Calculated properties

Within r2SCAN, ZrCuAl3 (P4/mmm) is found to have a volume of the unit cell of 244.8 Å³ and a number of atoms in the cell of 15.
Within SevenNet-0+D3(BJ) (machine-learned potential), ZnHgSe2 (Cm) is found to have a cell volume of 415.6 Å³ and a number of formula units Z of 4.
Within r2SCAN, Sr2GeSe4 (Ama2) is found to have a volume of the unit cell of 824.3 Å³ and a number of atoms in the cell of 28.
NaCr2O5 (C2/c) was studied in r2SCAN, where its volume of the unit cell (Z = 4) equals 369.3 Å³.
Within r2SCAN, Sc3Zn3Al (Imm2) is found to have a volume of the unit cell (Z = 2) of 259.7 Å³.
Within r2SCAN+D3(BJ), tetragonal molybdenum dioxide is found to have a conventional cell volume (Z = 2) of 68.31 Å³ and a volume per atom of 11.38 Å³.
Within HSEsol, CsCl-type ammonium chloride (P-43m) is found to have a cell volume (6 atoms) of 54.48 Å³.
Within PBEsol, tetragonal strontium zirconate (I4/mcm) is found to have a cell volume V (20 atoms) of 274.0 Å³.
Within r2SCAN, Dy5Cd (Cmmm) is found to have a unit cell volume (Z = 2) of 349.6 Å³ and a volume per atom of 29.13 Å³.
Within HISS, YNi2In4 (I4/mmm) is found to have a conventional cell volume of 270.3 Å³, a number of atoms in the cell of 14 and a volume per atom of 19.31 Å³.
Within LDA, MgZnO2 (Pmn2_1) is found to have a conventional cell volume of 93.07 Å³ and a number of formula units Z of 2.
Ca2PN3 (Cmc2_1) was studied in r2SCAN, where its unit cell volume equals 331.0 Å³ and its number of atoms in the cell equals 24.
Within PBEsol, diruthenium phosphide (Fm-3m) is found to have a cell volume (Z = 4) of 167.9 Å³.
Hf3ZrS8 (R-3m) was studied in r2SCAN+D3(BJ), where its conventional cell volume (hexagonal axes) equals 821.7 Å³ and its number of formula units Z equals 3.
GaSc3N4 (Pmmm) was studied in PET-OMat-S (machine-learned potential), where its unit-cell volume equals 89.33 Å³ and its number of formula units Z equals 1.
Within AM05, rhodium is found to have a cell volume of 53.91 Å³ and a number of atoms in the cell of 4.